Simulation summary

## AuCsSe4 (#12)
r2SCAN+rVV10 results
lowest zone-center optical phonon frequency: 35 cm-1
highest Γ-point phonon frequency including LO–TO splitting: 279 cm-1

## LiSm3SiS7 (P63)
r2SCAN+rVV10 results
lowest zone-center optical phonon frequency: 55 cm-1
highest Γ-point phonon frequency including LO–TO splitting: 580 cm-1
average frequency ω_avg of the polar lattice vibrations: 137 cm-1

## cesium lithium yttrium chloride (Cs2LiYCl6) (#164)
r2SCAN+rVV10 results
lowest zone-center optical phonon frequency: 39 cm-1
highest Γ-point phonon frequency including LO–TO splitting: 393 cm-1
average frequency ω_avg of the polar lattice vibrations: 67 cm-1

## BiSbS2I2 (#31)
r2SCAN+rVV10 results
lowest zone-center optical phonon frequency: 27 cm-1
highest Γ-point phonon frequency including LO–TO splitting: 328 cm-1
average frequency ω_avg of the polar lattice vibrations: 36 cm-1

## NaAuS2 (C2/m)
r2SCAN+rVV10 results
lowest zone-center optical phonon frequency: 109 cm-1
highest Γ-point phonon frequency including LO–TO splitting: 363 cm-1

## Ba3Hf3GeS10 (P-1)
r2SCAN+rVV10 results
lowest zone-center optical phonon frequency: 26 cm-1
highest Γ-point phonon frequency including LO–TO splitting: 446 cm-1
average frequency ω_avg of the polar lattice vibrations: 73 cm-1

## sodium aluminum tetrafluoride (NaAlF4) (#63)
r2SCAN+rVV10 results
lowest zone-center optical phonon frequency: -21 cm-1
highest Γ-point phonon frequency including LO–TO splitting: 761 cm-1

## BiSbO3 (#11)
r2SCAN+rVV10 results
lowest zone-center optical phonon frequency: -68 cm-1
highest Γ-point phonon frequency including LO–TO splitting: 725 cm-1

## cubic BaF2 (Fm-3m)
r2SCAN+rVV10 results
lowest zone-center optical phonon frequency: 193 cm-1
highest Γ-point phonon frequency including LO–TO splitting: 347 cm-1

## thallium tetrachloroaurate (TlAuCl4) (#15)
r2SCAN+rVV10 results
lowest zone-center optical phonon frequency: 19 cm-1
highest Γ-point phonon frequency including LO–TO splitting: 357 cm-1

## LuSeCl (#59)
r2SCAN+D4 results
lowest zone-center optical phonon frequency: 56 cm-1
highest Γ-point phonon frequency including LO–TO splitting: 256 cm-1

## Nb3Na2KO9 (#158)
r2SCAN+rVV10 results
lowest zone-center optical phonon frequency: 78 cm-1
highest Γ-point phonon frequency including LO–TO splitting: 925 cm-1